Calculated properties

r²SCAN+rVV10 gives Fm-3m TaN(100) on P4/nmm BaHfN2(001) (remark: this method failed a lab check: work of separation) a work per unit area to separate the interface into two free surfaces of 0.682 J/m². r2SCAN meta-GGA predicts that BaAgSn (P63/mmc) has an atomic volume of 32.9 Å³/atom. r2SCAN meta-GGA gives BaCaZr₂O₆ (P4/mmm) an energy above hull (E_hull) of 98 meV atom⁻¹, a crystal binding energy relative to isolated atoms of 6.75 eV per atom and a ρ_calc of 5.27 g/cm3. r2SCAN meta-GGA gives Y3BiO7 (Cmcm) an RMS atomic displacement (O, a axis, 298 K) of 0.090 angstrom, an rms displacement of O along the b axis at 298 K of 0.083 angstrom and an O c-axis RMS displacement at 298 K of 0.080 angstrom. r²SCAN+rVV10 gives GaCr₃VTe₈ (R3m) (at 600 kelvin) a phonon frequency below which 50% of the heat is carried for a grain size of 100 nm of 36 1/cm and a phonon frequency below which 90% of the heat is carried for a grain size of 100 nm of 81 1/cm. r²SCAN+rVV10 gives K₃TlBi₂Se₆ (C2/m) an energy above hull (E_hull) of 35 meV atom⁻¹, a crystal binding energy relative to isolated atoms of 3.06 eV per atom, a ρ_calc of 5.69 g/cm3 and an E_form (SOC) of -0.797 eV per atom. r²SCAN with HSE06 band edges gives a lanthanum interstitial in La₃AgO₆ (P2/m) (remark: further charges may be stable) an E(+2/+3) - E_VBM of 1.20 eV, an E_CBM - E(+2/+3) of 1.27 eV, an E(+1/+2) - E_VBM of 1.71 eV and an E_CBM - E(+1/+2) of 0.76 eV. BEEF-vdW gives Cu₃ZnTe₄ (P-43m) a DOS near E_F (about ±0.4 eV) of 0.600 states/eV per atom.